Computed values

r2SCAN meta-GGA run on tetragonal CrMo4V4 [I4/mmm, tetragonal] finished: total magnetic moment per atom = 0.0 Bohr magnetons per atom
r²SCAN shifted to the HSE06 gap with spin–orbit coupling run on tetragonal I4K2Yb [I4/mmm, tetragonal] finished: RI (long-wavelength limit) = 1.75, ε_inf = 3.07, RI at 589 nm = 1.82, long-wavelength Δn = 0.037, Δn at 589 nm = 0.078, absorption threshold for vertical transitions at α = 1 μm⁻¹ = 2.52 eV
r2SCAN meta-GGA run on Sr2PbO4 [Pbam] finished: total magnetic moment per atom = 0.0 Bohr magnetons per atom
r²SCAN+rVV10 run on amorphous SiO2-CaO-P2O5-B2O3 (32 mol% CaO, 6.1 mol% P2O5 and 4.4 mol% B2O3, balance SiO2) (remark: a learned potential made the glass) finished: harmonic cV at 100 K = 0.289 J/(g K), harmonic cV at 150 K = 0.439 J/(g K), harmonic cV at 200 K = 0.559 J/(g K), harmonic cV at 250 K = 0.656 J/(g K), harmonic cV at 300 K = 0.737 J/(g K), harmonic cV at 400 K = 0.858 J/(g K)
r²SCAN+rVV10 run on hexagonal CeCsSTe [P-6m2, hexagonal] finished: ΔE_hull = 27 meV atom⁻¹, E_coh = 4.55 eV per atom, volumetric mass density = 4.96 g/cm3, SOC-corrected formation energy = -1.874 eV per atom
HSE06 hybrid DFT run on GaN, Li interstitial adjacent to a Mn atom occupying a Ga lattice site finished: binding energy of the complex (isolated defects minus complex) for p-type limit, EF = Ev = -0.70 eV, binding energy of the complex (isolated defects minus complex) for EF = Ev + Eg/2 = 0.64 eV, binding energy of the complex (isolated defects minus complex) for n-type limit, EF = Ec = 0.64 eV, binding energy of the complex (isolated defects minus complex) for neutral defects = 2.24 eV
r2SCAN meta-GGA run on orthorhombic Ba3GaGe3 [Imm2, orthorhombic] finished: dimensionless electron–phonon coupling (EPC) strength λ = 0.68, relative contribution of the three lowest phonon branches to λ = 43 %, SC transition temperature (Tc) = 2.1 K, anisotropic superconducting transition temperature = 2.4 K, Tc (McMillan) = 2.3 K, Allen–Dynes Tc = 2.4 K
r2SCAN meta-GGA run on orthorhombic CuGa5PtSr [Imm2, orthorhombic] finished: ΔHf = -0.5 eV per atom
r²SCAN+rVV10 shifted to the HSE06 gap run on tetragonal Cl2CuO2Pb2 [I4/mmm, tetragonal] finished: calculated E_onset − Eg = 0.15 eV, absorption threshold for vertical transitions at α = 10 μm⁻¹ = 3.04 eV, linear absorption coefficient (direct transitions, 589 nm) = 0.00 per μm, maximum theoretical PV efficiency for a 0.5-micrometer-thick absorber (direct absorption only) = 6.2 %
r2SCAN meta-GGA run on orthorhombic ScSnZr2 [Cmcm, orthorhombic] finished: calculated band gap Eg = 0.0 eV
r²SCAN with HSE06 band edges run on hexagonal N2WZn [P63/mmc, hexagonal], C atom occupying a N lattice site finished: ε(-1/0) − Ev = 0.01 eV, Ec − ε(-1/0) = 0.95 eV
HSE06 hybrid DFT run on rhombohedral Co3Ga3O8 [R-3m, rhombohedral], temperature: 300 (remark: without scattering by spins) finished: phonon thermal conductivity in the direction of highest conductivity at 300 K from HSE06 Boltzmann transport calculations = 30.23 W/m-K, Tr(κL)/3 of the isotope-pure crystal at 300 K from the phonon Boltzmann equation with HSE06 = 29.31 W/m-K, 300 K lattice thermal conductivity (LTC) along a from the Peierls–Boltzmann equation using HSE06 = 28.58 W/m-K, b-axis lattice thermal conductivity at 300 K (HSE06, phonon BTE) = 28.58 W/m-K, lattice thermal conductivity along the c axis at 300 K (BTE, HSE06) = 30.23 W/m-K
r2SCAN meta-GGA run on cubic Ca3OZn [Pm-3m, cubic] finished: lowest Γ-point phonon frequency excluding acoustic modes (imaginary reported as negative) = 103.3 cm^-1
r2SCAN meta-GGA run on orthorhombic Al4CuPtSc2 [Amm2, orthorhombic] finished: ΔHf = -0.8 eV per atom
r²SCAN+rVV10 run on monoclinic Cl6LiOs [C2/m, monoclinic] finished: shortest Os–Cl bond length = 2.29 Å, shortest Li–Cl bond length = 2.45 Å
B1WC run on monoclinic ordered Mg0.5Zn0.25Cd0.25Te [Pm, monoclinic], biaxially strained by +2.4% in the (001) plane, cell otherwise fixed finished: calculated minimum direct band gap = 2.121 eV
MS0 run on rhombohedral FeO6Rb2Se2 [R-3m, rhombohedral] finished: highest spin moment of any atom = 3.681 Bohr magnetons
DFT (PBEsol) run on TiWPt2Al4 [Pmm2], -1% biaxial strain in the (001) plane finished: calculated band gap Eg = 0.0 eV
r2SCAN meta-GGA run on Rb2CaMgSb2 [P-4m2] finished: elastic stiffness coefficient c44 = 8.35 GPa, Voigt-Reuss-Hill Poisson ratio ν_VRH = 0.262, polycrystalline P-wave velocity = 3.269 km/s, polycrystalline shear wave velocity = 1.856 km/s, Debye temperature from elastic constants = 183.4 K
r2SCAN meta-GGA run on orthorhombic InS4SnZn [Imma, orthorhombic] finished: DOS at EF with SOC = 0.28 per eV per atom
r2SCAN meta-GGA run on tetragonal Al3MnRh4 [I4/mmm, tetragonal] finished: Mn-3d N(EF) per eV per Mn atom = 0.18, Rh-4d N(EF) per eV per Rh atom = 0.15, Al-3p N(EF) per eV per Al atom = 0.091
r2SCAN meta-GGA run on film of Pt3Si on CdSe (000-1) finished: interface energy = 0.99 J/m^2
r²SCAN with HSE06's shift run on amorphous Sn0.71Zn0.29O1.71 (remark: a learned potential made the glass) finished: refractive index at a wavelength of 633 nm = 2.081
DFT (PBEsol) run on tetragonal CaHfPt2 [P4/mmm, tetragonal] finished: lowest Γ-point phonon frequency excluding acoustic modes (imaginary reported as negative) = 76.56 cm^-1, basal-plane resistivity due to electron-phonon scattering at 300 K = 12.82 micro-ohm cm, phonon contribution to the c-axis resistivity at 300 K = 18.38 micro-ohm cm, λ = 0.340, electron mean free path at 300 K = 8.956 nm